Computed values

- monoclinic thallium titanium selenide TlTi5Se8 in #12: r²SCAN reflectance (450 nm) 32 %, reflectance (550 nm) 30 %, reflectance (633 nm) 33 %, reflectance (650 nm) 32 %
- hexagonal Tb3WO6(BO3) in #173, H at an interstitial site: HSE06 (remark: 4f levels left out) transition level above valence band (+1/0) 3.93 eV, transition level below conduction band (+1/0) 0.93 eV, transition level above valence band (0/-1) 4.22 eV, transition level below conduction band (0/-1) 0.64 eV
- orthorhombic CaCr2O(PO4)2 in #62: r²SCAN+U formation energy -2.71 eV/atom
- monoclinic cobalt ultraphosphate (CoP4O11) in #14: r²SCAN+U energy above hull 0.0 meV/atom, density 2.82 g/cm³
- Ba3Ag9In2 in Immm: r²SCAN absorption of a small sphere in water (400 to 700 nm) 28 μm²/μm³, absorption of a small sphere in water (700 to 1350 nm) 4.9 μm²/μm³
- orthorhombic Sc2SeS2 in #71, at 600 K: r²SCAN cubic forces at classical thermal displacements percent of harmonic 25, four phonon percent of heat carrying phonons scattering 21, tunnelling percent of conductivity 5
- orthorhombic molybdenum aluminum silicide MoAlSi in #43: r²SCAN volume 14.2 Å³/atom
- triclinic IrSi3P2 in #1: r²SCAN (remark: signs depend on the cell's orientation) Pockels coefficient (r33) 1.66 pm/V, Pockels coefficient (r53) 0.75 pm/V, Pockels coefficient (r12) 0.71 pm/V, Pockels coefficient (r31) 0.63 pm/V, Pockels coefficient (r61) 0.54 pm/V, Pockels coefficient (r11) -0.51 pm/V